AM05 gives MgYAu2Cd2 [P-3m1] (+1.5% biaxial strain in the (0001) plane) a near-Fermi-level density of states (DOS, window half-width ≈ 0.2 eV) of 0.500 states/eV per atom, a strain-induced change in total energy of 5.715 meV atom⁻¹ and a mean biaxial stress (tension positive) of 2.894 GPa.